DFT results

At the r²SCAN + spin-orbit coupling level, hole-type charge carriers in cadmium orthoborate (Cd3(BO3)2) (space group Pnnm) shows a maximum PF/τ at 300 K of 6.4 ×10¹⁰ W/(m K² s), a maximum PF/τ at 600 K of 17 ×10¹⁰ W/(m K² s) and a maximum PF/τ at 900 K of 27 ×10¹⁰ W/(m K² s).
At the HSE06 + spin-orbit coupling level, hole-type charge carriers in C8H4N4O2Pb (space group C2221) (remark: The holes are so heavy that they may hop rather than move in bands, which the calculation assumes) shows a maximum PF/τ at 300 K of 5.8 ×10¹⁰ W/(m K² s), a maximum PF/τ at 600 K of 5.7 ×10¹⁰ W/(m K² s) and a maximum PF/τ at 900 K of 7.4 ×10¹⁰ W/(m K² s).
At the HSE06 + spin-orbit coupling level, electron carriers in BaAl4O7 (barium aluminum oxide) (space group Pnma) shows a maximum PF/τ at 300 K of 2.6 ×10¹⁰ W/(m K² s) and a maximum PF/τ at 900 K of 14 ×10¹⁰ W/(m K² s).
At the r²SCAN + spin-orbit coupling level, electron carriers in lithium hexahydridoplatinate(IV) (Li2PtH6) (space group Fm-3m) shows a maximum PF/τ at 300 K of 8.4 ×10¹⁰ W/(m K² s), a maximum PF/τ at 600 K of 24 ×10¹⁰ W/(m K² s) and a maximum PF/τ at 900 K of 42 ×10¹⁰ W/(m K² s).
According to HSE, holes in KNdPdO3 (space group C2/m) has a maximum PF/τ at 300 K of 21 ×10¹⁰ W/(m K² s), a maximum PF/τ at 600 K of 32 ×10¹⁰ W/(m K² s) and a maximum PF/τ at 900 K of 38 ×10¹⁰ W/(m K² s).
According to HSE06 + spin-orbit coupling, electron carriers in InGeS3 (space group P-31m) has a maximum PF/τ at 900 K with a Seebeck coefficient of at least 100 μV/K in magnitude of 9.2 ×10¹⁰ W/(m K² s).